revPBE predicts that AlBi3Ga2 (I-4m2) has a unit cell volume of 418.0 Å³, a number of formula units Z of 2 and a volume per atom of 34.84 Å³.

vdW-DF2 gives scheelite-type CaMoO4 (I4_1/a) a unit-cell volume of 332.9 Å³ and a number of atoms in the cell of 24.

DFT (r2SCAN) gives La2IrO6 (P2/c) a unit cell volume (Z = 2) of 266.0 Å³.

hybrid DFT (HSE06) predicts that Au2HgS3SeSi (Cm) has a cell volume (Z = 2) of 402.0 Å³ and a volume per atom of 25.13 Å³.

DFT-LDA predicts that PbSe (I4/mmm) has a cell volume of 108.2 Å³ and a number of atoms in the cell of 4.

hybrid DFT (HSE06) gives MnNi4 (I4/m) (remark: doubtful: it relaxed to a cell whose proportions differ from the given one's by over 8%) a conventional cell volume of 118.8 Å³, a number of formula units Z of 2 and a volume per atom of 11.88 Å³.

DFT (PBEsol) gives cubic GaN a unit cell volume of 91.03 Å³, a number of formula units Z of 4 and a volume per atom of 11.38 Å³.

r²SCAN+D3(BJ) gives At3In (C2/m) a cell volume V (Z = 4) of 688.3 Å³ and a volume per atom of 43.02 Å³.

DFT (PBE) predicts that CFeO2Sr (P4/mmm) has a unit cell volume (5 atoms) of 59.77 Å³.

PET-OMat-S (machine-learned potential) gives P2ScSm (R-3m) a cell volume (hexagonal axes) of 258.9 Å³ and a number of atoms in the cell of 12.

r²SCANh gives Ruddlesden–Popper Ba3O7Sn2 a unit cell volume (24 atoms) of 367.9 Å³ and a volume per atom of 15.33 Å³.

DFT (r2SCAN) gives Te4ThTl4 (C2/m) a volume of the unit cell (18 atoms) of 691.0 Å³.

DFT (r2SCAN) gives CN6O20Pr10Si6 (P-1) a unit cell volume (Z = 1) of 590.0 Å³.

mBEEF predicts that AgCu (P4/mmm) has a conventional cell volume of 28.99 Å³ and a number of formula units Z of 1.

hybrid DFT (HSE06) gives AuO4P (C2/c) a cell volume V of 352.3 Å³ and a number of formula units Z of 4.

hybrid DFT (HSE06) gives Al4CdSSb4 (Cm) a volume of the conventional unit cell of 568.4 Å³ and a number of atoms in the cell of 20.

DFT (r2SCAN) gives B2NaPt6Tl (P6/mmm) a volume of the conventional unit cell of 150.8 Å³, a number of formula units Z of 1 and a volume per atom of 15.08 Å³.

DFT-LDA predicts that Al3NSb2 (P3m1) has a cell volume V (Z = 1) of 129.1 Å³.

DFT (r2SCAN) predicts that Be2F7Li2Rb (P2_1/c) has a unit-cell volume of 597.6 Å³ and a number of formula units Z of 4.

hybrid DFT (HSE06) gives CsKMg4Rb2Sb4 (I4mm) a cell volume of 826.3 Å³, a number of formula units Z of 2 and a volume per atom of 34.43 Å³.

PBE+D3(BJ) gives rock-salt FLi a cell volume V of 65.42 Å³ and a number of atoms in the cell of 8.

DFT (r2SCAN) gives Co2MnNi6 (C2/m) a cell volume V of 196.1 Å³, a number of atoms in the cell of 18 and a volume per atom of 10.90 Å³.

rev-vdW-DF2 predicts that ClNZn2 (Pna2_1) has a unit cell volume (Z = 4) of 273.1 Å³.

rev-vdW-DF2 predicts that beta-GaSe (P6_3/mmc) has a conventional cell volume (Z = 4) of 201.0 Å³ and a volume per atom of 25.13 Å³.

DFT (PBEsol) gives Co2NiTa2V (C2/m) a volume of the unit cell (Z = 2) of 153.9 Å³.

PET-OMat-S+D3(BJ) (machine-learned potential) gives O4SiZr (I4_1/amd) a cell volume V of 264.5 Å³ and a number of atoms in the cell of 24.

optPBE-vdW predicts that hexagonal OZr (P-62m) has a volume of the unit cell (6 atoms) of 78.86 Å³.

r²SCAN+rVV10 predicts that antifluorite Li2Se has a conventional cell volume (12 atoms) of 211.9 Å³.

r²SCANh predicts that Nd10OSe14 (I41/acd) has a unit-cell volume (200 atoms) of 5130 Å³.

PET-OMat-S (machine-learned potential) gives CrPd4 (I4/m) (remark: not the ground state) a volume of the unit cell of 150.3 Å³, a number of atoms in the cell of 10 and a volume per atom of 15.03 Å³.

DFT (PBEsol) predicts that AlBIn4Ir4 (C2/m) has a volume of the conventional unit cell of 331.4 Å³ and a number of atoms in the cell of 20.

DFT (PBEsol) predicts that P4SnTl2Zn (I-42m) has a conventional cell volume (Z = 2) of 393.2 Å³.